Task: estimate the r²SCAN result for SnNiS [Pca21, orthorhombic].
Answer: L* (CIELAB colour) 78, colour parameter a* 0.00, CIELAB b* 3 and colour coordinate C* (CIELAB) 3

Task: estimate the HSE result for NaMnP [P4/nmm].
Answer: computed minimum vertical gap between the valence and conduction bands 2.13 eV

Task: estimate the r²SCAN result for InBe2RbF8 [C2/m, monoclinic].
Answer: formation energy from the elements -3.21 eV atom⁻¹

Q: What does r²SCAN give for NiCoFeTa [Pmmm, orthorhombic]?
A: The computed electronic band gap Eg with SOC included is 0.00 eV.

Q: What does r2SCAN+U+rVV10 give for Fe2(NH3)10OCl4·8NH3 [P-1, triclinic]?
A: The energy above the convex hull is 0.0 meV per atom and the calculated density is 1.35 g/cm3.

Task: estimate the r²SCAN result for ordered Mg0.5Zn0.5O [Pmn21, orthorhombic] ((001) in-plane biaxial strain of +0.8%).
Answer: largest Mg–ligand distance in the first coordination shell 1.990 Å and strain along the (001) plane normal -1.224 %

Task: estimate the r²SCAN result for GaWMn2 [Fm-3m, cubic].
Answer: elastic stiffness constant C11 177 GPa, elastic stiffness constant C12 137 GPa and elastic stiffness constant C44 126 GPa

Q: What does HSE give for Cs2K5O2Br3 [I4/mmm]?
A: The computed energy band gap is 2.41 eV.

Task: estimate the GGA-PBEsol result for RuYRbH6 [F-43m, cubic].
Answer: computed energy band gap 2.01 eV

Q: What does rev-vdW-DF2 give for NiSe4S2F2 [Cm]?
A: The volume is 20.4 Å^3/atom.

Task: estimate the HSE result for the (010) Na2VO8P2 surface [P21/c, monoclinic] (Na termination above O and O, from the bulk band edges).
Answer: CBM depth below vacuum 2.47 eV

Q: What does HSE give for ordered AgGaSe1.5Te0.5 [C2, monoclinic]?
A: The volume is 26.5 Å^3/atom.

Q: What does r²SCAN give for orthorhombic PbBaO3?
A: The bulk elastic modulus is 117 GPa.

Q: What does dielectric-dependent PBE0 give for the GaN/a-P0.7La0.3O2.2 interface (remark: a learned potential made the glass)?
A: The computed band gap of the dielectric is 8.75 eV.

Q: What does r2SCAN+rVV10 with HSE06 band edges give for the O_Se defect in antimonselite (Sb2Se3) (4c lattice site at (0.21, 0.25, 0.31) in reduced coordinates) (remark: further charges may be stable)?
A: The ε(0/−2) − Ev is 1.28 eV and the Ec − ε(0/−2) is 0.12 eV.

Task: estimate the GGA-PBEsol result for RuW3N4 [P3m1, trigonal].
Answer: calculated density 12.90 g/cm3, mean NN distance 1.990 Å, lattice parameter a 2.882 Å, unit cell dimension c 12.68 Å and average distance from the Ru site to its 4 nearest neighbors 1.980 Å